Calculated properties

With r²SCAN, we obtain for monoclinic Ag3GeP7 (P21/m, #11) a theoretical min. direct gap of 0.45 eV.

Calculations on YPdAg2 (I4/mmm) with r²SCAN yield a Drude plasma frequency of 4.73 eV, a square root of the mean-square Fermi velocity of 7.11 ×10⁵ m/s, a product of resistivity and mean free path of 17.1 ×10⁻¹⁶ Ω m², a lowest Drude plasma frequency of 4.04 eV, a largest principal plasma frequency of 5.04 eV and a ρλ product along the best axis of 15.5 ×10⁻¹⁶ Ω m².